r2SCAN+rVV10 run on monoclinic Mg3V2O6 in C2/m finished: mass per unit volume = 4.15 g cm⁻³, cohesive energy (E_coh) = 5.76 eV/atom
MACE-MPA-0 (machine-learned potential) run on tetragonal HfNbGe2O8 in I-4 finished: average volume per atom = 10.4 Å³ per atom
GGA-PBE run on Au in Fm-3m, +1% biaxial strain in the (001) plane finished: DOS near EF (about ±0.2 eV) = 0.285 states/eV per atom, mean Fermi velocity ⟨vF⟩ = 13.66 10⁵ m/s, isotropically averaged Drude plasma energy = 8.776 eV, Drude plasma frequency for light polarized in the basal plane = 8.778 eV, c-axis Drude plasma frequency = 8.770 eV, directionally averaged resistivity–mean free path product = 8.813 10⁻¹⁶ Ω m² [measured: unstrained Au (Fm-3m): plasma energy = 9.01 eV (unscreened Drude value), plasma energy = 9 eV (approximate, Drude plasma energy)]
PBE+U run on monoclinic Ba2SrTi3O9 in Cm, -1% biaxial strain in the (001) plane (remark: doubtful) finished: mh* (harmonic average over directions) = 1.164 m₀, strain energy Es = 2.971 meV/atom, ⟨σ∥⟩ (tension positive) = -3.719 GPa
r2SCAN+U+rVV10 run on layered LiCoO2 in R-3m finished: mass per unit volume = 5.15 g cm⁻³, energy above the lowest-energy combination of other phases = -59 meV/atom [measured: density = 5.2 g/cm³ (α-NaFeO2 type, theoretical (fully dense) value)]
r²SCAN run on hexagonal BaAu2 in P6/mmm finished: ρ0λ within the basal plane = 20.54 10⁻¹⁶ Ω m², ρ × λ parallel to the c axis = 38.22 10⁻¹⁶ Ω m²
GGA-PBEsol run on tetragonal LaMg4Si3 in P4/mmm, neutral interstitial hydrogen atom (H(i)), 32-atom cell finished: DOS near EF (about ±0.4 eV) = 0.261 states/eV per atom
PBE0 run on orthorhombic CsSrI3 in Pnma finished: PBE0 band gap = 5.78 eV